Simulation summary

Cs$_2$SiSeS$_2$ in C2/m, #12 / r2SCAN+rVV10 / computed least direct gap: 3.18 eV
Heusler Ni$_2$MnSb in Fm$\bar{3}$m, #225, neutral nickel vacancy (V$_\text{Ni}$), 32 atoms per supercell / PBEsol / mean outward shift of the defect site's first shell of neighbours: -0.050 Å / largest shift of a host atom: 0.052 Å
pyrite PtN$_2$, tantalum substituting for platinum (Ta$_\text{Pt}$) / r2SCAN, against HSE06's band edges / defect's donor level, below the conduction-band bottom: 1.15 eV / defect's acceptor level, above the valence-band top: 1.79 eV / defect's deepest level, from the nearer band edge: 1.15 eV
InPt$_2$Pr$_2$ in P4/mbm, #127 / PBEsol / density: 11.13 g/cm³ / energy above competing phases: 35 meV/atom / states at Fermi level: 0.63 per eV per atom
Cr$_3$Nb$_3$N in Fd$\bar{3}$m, #227, (100) surface, outermost layer a half layer of Cr$_2$N$_2$, subsurface 2 Cr / r²SCAN / tensile surface stress averaged over directions: 0.2 N/m
rock-salt YbSe in Fm-3m / r2SCAN+rVV10 / interband ε2 (3 eV): 2.2 / interband ε2 (5 eV): 5.9
Al$_2$BaSiS$_6$ in P1, #1 / HSE06 / electronic permittivity: 4.56 / refractive index: 2.14 / birefringence: 0.051 / reflectance below the gap: 0.131 / electronic polarisability: 30.0 Å³ per formula unit
C$_{30}$H$_{32}$N$_6$NiO$_4$P$_2$S$_4$ in P$\bar{1}$, #2 / r2SCAN+rVV10 / shear modulus: 4.8 GPa / Young's modulus: 12.6 GPa / Poisson ratio: 0.31 / density: 1.56 g/cm³ / hydrostatic bulk modulus: 9.4 GPa / universal anisotropy index: 5.3
SiH$_2$Cl$_2$ in Fdd2, #43 / r2SCAN+rVV10 / computed least direct gap: 5.80 eV
Ba2NiRhZn6 in R-3m / r²SCAN / shear modulus: 23.1 GPa / Young's modulus: 61.2 GPa / Poisson ratio: 0.33 / density: 6.44 g/cm³ / hydrostatic bulk modulus: 58.2 GPa / universal anisotropy index: 4.3
Al$_2$Cu$_4$Pd in I4/mmm, #139 / r²SCAN / absorption of a small sphere in water (400 to 700 nm): 29 μm²/μm³ / absorption of a small sphere in water (700 to 1350 nm): 2.2 μm²/μm³
La3Cu7Si4 in C2/m / HSE06 / computed band gap: 0.00 eV
RhEu$_2$SbO$_7$ in Imma, #74 / r²SCAN / states at the Fermi level per eV per atom of its element (Eu 5d): 0.031 / states at the Fermi level per eV per atom of its element (Eu 4f): 2.64 / states at the Fermi level per eV per atom of its element (Rh 4d): 0.43 / states at the Fermi level per eV per atom of its element (Sb 5s): 0.003 / states at the Fermi level per eV per atom of its element (Sb 5p): 0.019 / states at the Fermi level per eV per atom of its element (O 2p): 0.096
PdLi$_2$I$_6$ in P$\bar{3}$1m, #162 / HSE06 / computed band gap: 1.20 eV
Li3Cr2NpS6 in C2/m / r²SCAN / energy above hull: 52 meV/atom / cohesive energy: 4.27 eV/atom / density: 4.35 g/cm³ / formation energy with spin-orbit coupling: -1.445 eV/atom
BaFe2Nb2(PO4)6 in R3 / r2SCAN+U / effective density of valence states at 300 K: 6.6e+20 per cm³ / distance to the next valence band of its spin: 0.01 eV / distance to the valence top of the other spin: 0.09 eV